{"compound": "Pb3TiO5", "space_group": "P21, No. 4", "system": "Na-on-Pb substitution", "method": "the study of a defect (r2SCAN, along one configuration coordinate)", "full width at half maximum of the defect emission at 300 K [eV]": 0.57, "Huang–Rhys parameter S of the defect center": 18.6}
{"compound": "wolframite-type scandium tantalate", "system": "Cr-on-Sc substitution", "method": "the study of a defect (r2SCAN, along one configuration coordinate)", "full width at half maximum of the defect emission at 300 K [eV]": 0.64, "Huang–Rhys parameter S of the defect center": 10.7}
{"compound": "Te2SeO7", "space_group": "Pmn21, No. 31", "system": "N-on-Se substitution", "method": "the study of a defect (r2SCAN+rVV10, along one configuration coordinate)", "full width at half maximum of the defect emission at 300 K [eV]": 0.65, "Huang–Rhys parameter S of the defect center": 17.2}